DFT results

Cs4KLiFe2F12 (space group R-3m), neutral Cs vacancy, site 6c at 0 0 0.29, Cs-rich
functional: r2SCAN+U
change in net magnetisation: 1 μ_B

Mg14CoMnO16 (space group P4/mmm), neutral vacancy on the Co sublattice (V_Co), Co-rich
functional: r2SCAN+U
change in net magnetisation: 1 μ_B

Mo2O3 (space group R-3c), neutral Mo vacancy, Mo-rich
functional: r2SCAN+U
change in net magnetisation: 0.0 μ_B

high-temperature germanium disulphide, neutral vacancy on the Ge sublattice (V_Ge), site 4e at 0.33 0.15 0.72, Ge-rich
functional: r2SCAN+rVV10
change in net magnetisation: 0.0 μ_B

PbSnTe2 (space group R-3m), neutral vacancy on the Te sublattice (V_Te), Te-rich
functional: r2SCAN+rVV10
change in net magnetisation: 0.0 μ_B

Be2GeSiAs4 (space group I-4), neutral vacancy on the Si sublattice (V_Si), Si-rich
functional: DFT-r2SCAN
remark: ends as As on Si's site beside a vacancy of As
change in net magnetisation: 0.0 μ_B

ordered Hf0.5Ti0.5O2 (space group P1), neutral vacancy on the Ti sublattice (V_Ti), site 1a at 0.0 0.38 0.24, Ti-rich
functional: DFT-r2SCAN
change in net magnetisation: 0.0 μ_B

BaSc2Si3O10 (space group P21/m), neutral vacancy on the Si sublattice (V_Si), site 4f at 0.3 0.55 0.71, Si-rich
functional: DFT-r2SCAN
change in net magnetisation: 0.0 μ_B

C14H8Cu2N6O (space group C2/c), neutral vacancy on the C sublattice (V_C), site 8f at 0.24 0.24 0.17, C-rich
functional: r2SCAN+rVV10
change in net magnetisation: 0.0 μ_B

MgHg2Se2S (space group Cmc21), neutral vacancy on the Mg sublattice (V_Mg), Mg-rich
functional: r2SCAN+rVV10
change in net magnetisation: 0.0 μ_B

ordered Mg0.5Cd0.5Te (space group Pmc21), neutral vacancy on the Mg sublattice (V_Mg), Mg-rich
functional: r2SCAN+rVV10
change in net magnetisation: 0.0 μ_B

Hg2GeSiP4 (space group I-4), neutral vacancy on the Si sublattice (V_Si), Si-rich
functional: DFT-r2SCAN
remark: ends as P on Si's site beside a vacancy of P
change in net magnetisation: 0.0 μ_B